We ran DFT (PBEsol) on LiLu2NbO6 (space group P21/c) and found that its m_e* is 1.22 mₑ.

When tetragonal Mg2CdTi (space group P4/mmm) is calculated with DFT (PBEsol), the bulk elastic modulus is 66 GPa.